When the (112̄0) surface plane of Mo₂CoNi₂Si₄ [P3̄m1] (5.6 Å slab) is calculated with HSE, the computed band gap is 0.00 eV.
We ran r²SCAN on platinic oxide (PtO₂) [P6₃mc] and found that its refractive indices for light polarised (across c) is 3.100 and its refractive indices for light polarised (along c) is 1.892.
We ran r2SCAN+rVV10 on C₁₅H₁₀Cl₂N₄O₂ [P1̄] and found that its energy above hull is 355 meV/atom, its cohesive energy is 5.12 eV/atom and its density is 1.62 g/cm³.
When NaAc5S8 [I-4] is calculated with r2SCAN+rVV10, the electron mass (in the ab plane) is 0.60 m_e and the electron mass (along c) is 1.1 m_e.
When K2SrNpF8 [Pmmm] is calculated with r2SCAN shifted to the HSE06 gap, the refractive index at 589 nm (along a) is 1.47, the refractive index at 589 nm (along b) is 1.47 and the refractive index at 589 nm (along c) is 1.49.
When Mn₂AlC [P6₃/mmc] is calculated with r²SCAN, the interband ε2 (3 eV) is 16 and the interband ε2 (5 eV) is 13.
We ran r2SCAN+rVV10 on a V_N⁰ center in Ga₂AlN₃ [I4̄m2] and found that its change of the net moment by a vacancy is 1 μB.
We ran r2SCAN+U+rVV10 on CsYCuBr₆ [P1] and found that its site moments (Cu) is 0.48 μB.
When SrNi4Ga8 [I4/mmm] is calculated with r²SCAN, the resistivity times mean free path along worst axis is 23.9 ×10⁻¹⁶ Ω m².
We ran r2SCAN with HSE06 band edges on a Hᵢ center in BiSnSbO₆ [P3̄1c] (growth conditions most conducive to defect formation) and found that its formation energy with Fermi level at valence band top (charge +1) is -1.48 eV and its formation energy with Fermi level at valence band top (charge -1) is 4.55 eV.
When Mo₂Rh₉Pd [P4/mmm] is calculated with r²SCAN, the interband ε2 (0.5 eV) is 107, the interband ε2 (0.75 eV) is 117, the interband ε2 (1 eV) is 99, the interband ε2 (1.25 eV) is 83, the interband ε2 (1.5 eV) is 75 and the interband ε2 (2 eV) is 44.
When PdCu5Au2 [I4/mmm] is calculated with r²SCAN, the field gradient Vzz (Pd) is 3.05 ×10²¹ V/m², the field gradient's asymmetry (Pd) is 0.00, the quadrupole coupling size (Pd) is 48.7 MHz and the highest NQR line (Pd) is 14.6 MHz.
We ran r²SCAN on La₃ZnAl [Cmcm] and found that its mean Bader charge (La) is 0.81 e, its mean Bader charge (Zn) is -1.04 e and its mean Bader charge (Al) is -1.38 e.
When CaPtAl4Ge2 [R-3m] is calculated with r²SCAN, the computed band gap is 0.00 eV.
We ran r²SCAN on MgRuO4 [Pnc2] (at 600 K) and found that its cubic forces at classical thermal displacements percent of harmonic is 23, its four phonon percent of heat carrying phonons scattering is 8 and its tunnelling percent of conductivity is 15.
When potassium pentafluoroantimonate (K₂SbF₅) [Cmcm] is calculated with r2SCAN shifted to the HSE06 gap, the onset of direct absorption at 1 per μm is 6.23 eV, the computed onset above band gap is 0.15 eV, the onset of direct absorption at 10 per μm is 6.26 eV, the direct absorption at 589 nm is 0.00 per μm and the efficiency of an ideal solar cell 0.5 μm thick by direct absorption is 0.0 %.